Calculated properties

According to r2SCAN+rVV10, cubic Fr2LiEuBr6 (Fm-3m, #225) has a highest NQR line (Br) of 39.4 MHz.
According to r2SCAN, cubic RbBaCoH6 (F-43m, #216) has a highest NQR line (H) of 0.052 MHz.
At the r2SCAN level, monoclinic Cr2Rh3Pt4 (C2/m, #12) shows a highest NQR line (Cr) of 0.346 MHz.